Simulation summary

Formula	Symmetry	Method	⁷Li NQR frequency [MHz]	C_Q(⁷Li) [MHz]
Li7Mg4N5	R-3m	r2SCAN	0.401	0.803